## monoclinic Y-Zn-Sn compound Y3Zn4Sn2 (C2/m, #12)
r²SCAN results
Vzz(Sn): -5.85 ×10²¹ V/m²
quadrupole asymmetry parameter for tin: 0.68